DFT results

amorphous SiO2/largely crystalline HfO2 with an oxide layer of 50% Dy and 50% Zr, at 10.9×10¹⁴ cations/cm² | r²SCAN (remark: a learned potential made the glass; this method failed its lab check) | threshold voltage shift -0.297 V | added stack thickness Δt 3.846 angstrom | formation energy E_f per cation (crystalline oxide reference) 0.115 eV
SiO₂(amorphous)/HfO₂(largely crystalline) with a layer of 50% Li–50% U mixed oxide | r²SCAN (remark: a learned potential made the glass) | threshold voltage shift -0.603 V | added stack thickness Δt 2.494 angstrom | formation energy E_f per cation (crystalline oxide reference) -0.186 eV
SiO₂(amorphous)/HfO₂(largely crystalline) with a layer of 75% Be–25% Li mixed oxide | r²SCAN (remark: a learned potential made the glass) | threshold voltage shift -0.210 V | added stack thickness Δt 1.069 angstrom | formation energy E_f per cation (crystalline oxide reference) 0.191 eV
SiO₂(amorphous)/HfO₂(largely crystalline) with a layer of 50% Al–50% Ge mixed oxide | r²SCAN (remark: a learned potential made the glass) | threshold voltage shift 0.237 V | added stack thickness Δt 2.347 angstrom | formation energy E_f per cation (crystalline oxide reference) 0.337 eV